lanthanum stannate pyrochlore (La2Sn2O7) / r2SCAN, harmonic, at constant volume / harmonic heat capacity at 298 K by r2SCAN: 219 J/(mol K)
trigonal ZrTa2C3 (P-3m1) / r2SCAN, harmonic, at constant volume / harmonic heat capacity at 298 K by r2SCAN: 111.0 J/(mol K)
monoclinic TlNbO4 (P2/c) / r2SCAN, harmonic, at constant volume / harmonic heat capacity at 298 K by r2SCAN: 117.6 J/(mol K)
orthorhombic LaHfSi4C2N5 (Cmc21) / r2SCAN, harmonic, at constant volume / harmonic heat capacity at 298 K by r2SCAN: 200 J/(mol K)